DFT results

r2SCAN+U run on CrMn2O5 (P2/c) finished: electron density of states mass = 2.2 m_e, effective density of conduction states at 300 K = 8.1e+19 per cm³, distance to the next conduction band of its spin = 0.02 eV, distance to the conduction bottom of the other spin = 1.37 eV, hole mass = 4.3 m_e, hole density of states mass = 3.3 m_e